r2SCAN gives orthorhombic BaSr<sub>3</sub>AsGe<sub>3</sub> in Pmm2, no. 25 (remark: doubtful: the k-mesh, or the interpolation on it, may be too coarse) a unit cell volume of 242.1 Å³ and a number of atoms in the cell of 8.